- Ba2Ca13Pt6In3 in C2/m: GGA-PBEsol surface energy γ of the lowest-energy face in its most stable termination 0.46 J m-2
- Tl2ZnNiF6 in P4/mmm: r2SCAN+U formation energy relative to the convex hull 1 meV per atom, volumetric mass density 7.77 g/cc, DFT+SOC formation energy -2.227 eV atom⁻¹